First-principles data

When AlAuSr [P-6m2, #187] is calculated with r2SCAN meta-GGA, the luminous transmittance of a 10 nm thick film is 48 %, the width of the hyperbolic region is 0.00 eV and the mean imaginary part of the interband dielectric function from 800 to 2500 nm is 23.

When Zr<sub>4</sub>YN<sub>6</sub> [Cmcm, #63] is calculated with r2SCAN meta-GGA, the luminous transmittance of a 10 nm thick film is 83 %, the width of the hyperbolic region is 0.40 eV and the mean imaginary part of the interband dielectric function from 800 to 2500 nm is 8.8.

When Au<sub>2</sub>Ag<sub>3</sub>Sr [P6/mmm, #191] is calculated with r2SCAN meta-GGA, the luminous transmittance of a 10 nm thick film is 41 %, the width of the hyperbolic region is 0.00 eV and the mean imaginary part of the interband dielectric function from 800 to 2500 nm is 10.

When Zn<sub>3</sub>RuCa<sub>2</sub> [R-3m, #166] is calculated with r2SCAN meta-GGA, the luminous transmittance of a 10 nm thick film is 22 %, the width of the hyperbolic region is 0.00 eV and the mean imaginary part of the interband dielectric function from 800 to 2500 nm is 33.